| formula | symmetry | functional | result |
|---|---|---|---|
| zirconium monosilicide (ZrSi) | Cmmm | MACE-MPA-0 (machine-learned potential) | unit cell volume 72.85 Å³; number of formula units Z 2 |
| hafnium tetrabromide (HfBr<sub>4</sub>) | P2/c | r2SCAN+D3(BJ) | cell volume V (10 atoms) 323.2 Å³; volume per atom 32.32 Å³ |
| Mn<sub>3</sub>Fe<sub>4</sub>Co | C2/m | GGA-PBEsol | volume of the unit cell 174.7 Å³; number of formula units Z 2; volume per atom 10.92 Å³ |
| CeMoO<sub>4</sub>Cl | Pc | B3LYP | unit cell volume 462.8 Å³; number of formula units Z 4; volume per atom 16.53 Å³ |